First-principles data

Within r²SCAN, Hg3ZnSe2Te2 (R3m, no. 160) is found to have a conventional cell volume (hexagonal axes) of 738.1 Å³ and a number of atoms in the cell of 24.
rock-salt yttrium nitride (Fm-3m, no. 225) was studied in r2SCAN+SOC, where its conventional cell volume (Z = 4) equals 117.4 Å³ and its volume per atom equals 14.67 Å³.
Ca2Au4AgSn3 (P-4m2, no. 115) was studied in GGA-PBEsol, where its conventional cell volume equals 228.5 Å³ and its number of formula units Z equals 1.
Within r2SCAN+rVV10, RbNaTe (P-62m, no. 189) is found to have a conventional cell volume of 323.4 Å³ and a number of formula units Z of 3.